According to r²SCAN+rVV10, YLaP2 [#166] has a C11 of 152 GPa, a C12 of 42.8 GPa, a C13 of 56.2 GPa, a C33 of 143 GPa, a C44 of 68.7 GPa and a C14 of 18.7 GPa.
According to r²SCAN+U, dicobalt chloride trihydroxide [#12] has a C46 of 4.7 GPa.